DFT results

When orthorhombic Pd8As [#65] is calculated with DFT (PBE), the cell volume V (Z = 2) is 285.5 Å³.